a-SiO2-MgO-TiO2 (39 mol% MgO and 5 mol% TiO2, balance SiO2)
functional: r2SCAN+rVV10
remark: a learned potential made the glass
vibrational entropy at 300 K: 1.78 k_B per atom
zero-point vibrational energy: 93.0 meV/atom

a-Si0.94Ge0.06O2
functional: r2SCAN+rVV10
remark: a learned potential made the glass; the cells have voids
vibrational entropy at 300 K: 1.71 k_B per atom
zero-point vibrational energy: 104 meV/atom